formula	symmetry	functional	remark	result
Ti₁₆WRu₁₅ intermetallic	Fm3̄m	r2SCAN	-	unit cell volume (Z = 4) 1856 Å³; volume per atom 14.50 Å³
cadmium cobalt silicide Cd₂Co₁₂Si₇	P6̄	PBE	-	unit cell volume (Z = 1) 257.9 Å³
ordered Sr₀.₅Ca₂.₅Zn₂	P4/mmm	PET-OMat-S (machine-learned potential)	-	unit cell volume 293.5 Å³; number of atoms in the cell 10; volume per atom 29.35 Å³
GeIn₂O₅Zn	P3m1	LDA	-	unit cell volume (Z = 1) 108.8 Å³; volume per atom 12.09 Å³
B2 RuAl	Pm-3m	PBEsol	-	unit cell volume (2 atoms) 26.34 Å³; volume per atom 13.17 Å³
Heusler Co₂FeSi	-	B3LYP	-	unit cell volume 182.9 Å³; number of formula units Z 4
Cs2GeCl6	Fm-3m	r2SCAN+rVV10	-	unit cell volume 1045 Å³; number of formula units Z 4
BaO₆SbTa	P312	r2SCAN	-	unit cell volume (Z = 1) 142.4 Å³
VReFe₂ intermetallic	F4̄3m	r2SCAN	-	unit cell volume (16 atoms) 204.5 Å³
Ta2BSe2	P-3m1	PBE	-	unit cell volume (Z = 1) 98.95 Å³
C₈H₈N₈O₇	P1̄	r2SCAN+rVV10	-	unit cell volume 599.5 Å³; number of formula units Z 2
Ag3Zn2Cl10	R-3	r2SCAN+rVV10	-	unit cell volume (hexagonal axes, Z = 3) 1295 Å³; volume per atom 28.78 Å³
ErMgTl intermetallic	P6̄2m	r2SCAN	-	unit cell volume (Z = 3) 221.2 Å³
D023 ZrAl3	I4/mmm	PBEsol	-	unit cell volume 272.8 Å³; number of formula units Z 4
copper scandium oxide	P2/c	r2SCAN	-	unit cell volume 97.68 Å³; number of formula units Z 2
MnFe₈Pt₂Pd intermetallic	Amm2	PBEsol	not the ground state	unit cell volume 300.2 Å³; number of formula units Z 2
Ba₃GeO₅	I4/mcm	PBEsol	-	unit cell volume 606.2 Å³; number of formula units Z 4
Al9NiPt5	R3	GAM	-	unit cell volume (hexagonal axes, Z = 3) 718.1 Å³; volume per atom 15.96 Å³
N₂SSe₂Y₄	C2/m	PBEsol	-	unit cell volume (18 atoms) 388.0 Å³
HfSb₂Se₂Sr	P4mm	WC	-	unit cell volume 149.9 Å³; number of formula units Z 1; volume per atom 24.99 Å³
La₂Ag₃In₅ intermetallic	Cmc2₁	r2SCAN	-	unit cell volume (Z = 4) 976.8 Å³
strontium calcium nitride SrCaN	R3m	r2SCAN+rVV10	-	unit cell volume (hexagonal axes, Z = 3) 237.0 Å³
AgBa₂Cd₂CuS₅	Cm	r2SCAN+D4	-	unit cell volume (Z = 2) 515.2 Å³
hexagonal magnesium diboride	-	r2SCAN+SOC	-	unit cell volume 28.64 Å³; number of atoms in the cell 3
indium mercury telluride In₄HgTe₃	Pmmm	PBEsol	-	unit cell volume (Z = 1) 231.2 Å³
CdHgS₈Si₂Tl₄	P4̄2m	PET-OMat-S (machine-learned potential)	-	unit cell volume 413.4 Å³; number of atoms in the cell 16
cesium magnesium tin silicide Cs₄Mg₂SnSi	Amm2	B1WC	-	unit cell volume 688.8 Å³; number of formula units Z 2
GeNa₆O	P6̄m2	PBEsol	-	unit cell volume (8 atoms) 178.1 Å³
La₇O₈Te₂	I4mm	r2SCAN+D4	-	unit cell volume 767.7 Å³; number of formula units Z 2; volume per atom 22.58 Å³
Pt₄CuAl₃ intermetallic	P2/m	optB86b-vdW	-	unit cell volume (8 atoms) 114.1 Å³
GeNiRu₃Si	Pmn2₁	r2SCAN	-	unit cell volume (12 atoms) 154.2 Å³
potassium magnesium arsenide KMgAs	P4/nmm	PET-OMAD-S (machine-learned potential)	-	unit cell volume (6 atoms) 158.1 Å³